We ran r²SCAN on Sr3W2N6 (I4/mmm) and found that its visible light transmission (VLT) through a 10 nm film is 58 %, its width of the energy range where the principal components of Re ε differ in sign is 0.41 eV and its mean imaginary part of the interband dielectric function from 800 to 2500 nm is 1.3.
We ran r²SCAN+U on Cr2ZrTaO8 (Cmmm) and found that its visible light transmission (VLT) through a 10 nm film is 91 %, its width of the energy range where the principal components of Re ε differ in sign is 0.00 eV and its mean imaginary part of the interband dielectric function from 800 to 2500 nm is 2.0.
We ran r²SCAN on Ba6AgAu5 (Immm) and found that its visible light transmission (VLT) through a 10 nm film is 52 %, its width of the energy range where the principal components of Re ε differ in sign is 0.00 eV and its mean imaginary part of the interband dielectric function from 800 to 2500 nm is 4.3.